DFT results

AuSe2Br in Cm by r2SCAN+rVV10 => volume per atom 25.1 Å³ per atom